ordered PtPd3As0.5P0.5 (Cm) by PBEsol+DMFT => largest lasting moment of a d shell in the paramagnet 0.029 μB, largest instantaneous moment of a d shell 0.733 μB, mass enhancement of the quasiparticles 1.036